{"compound": "orthorhombic Ba2SnSe2S2", "space_group": "#40", "method": "a model fitted to full electron-phonon transport (PBEsol, on bands fitted to HSE06's, with spin-orbit coupling)", "optimised power factor S²σ for hole doping (directional mean, model calibrated on full matrix elements) [μW/(cm K²)]": 3.9, "maximum n-type power factor (direction-averaged, from a model fitted to full matrix elements) [μW/(cm K²)]": 1.8}